Simulation summary

cubic Pd(111)/orthorhombic Al$_2$TiO$_5$(010) interface by r2SCAN+rVV10 => shortest nearest-neighbor distance across the interface 2.05 Å, interface dipole potential step ΔV -0.0561 eV
hexagonal Ti$_2$AlC(0001)/cubic ZnGa$_2$O$_4$(111) interface by r2SCAN+rVV10 => shortest nearest-neighbor distance across the interface 2.06 Å, interface dipole potential step ΔV 2.84 eV